Computed values

CuAg3Bi2O6 [No. 7] was studied in SevenNet-0 (machine-learned potential) (remark: doubtful: the cell and its end members may not have kept one structure), where its E_mix (ref. Ag2BiO3 and Cu2BiO3, both Pc) equals 20.86 meV/atom.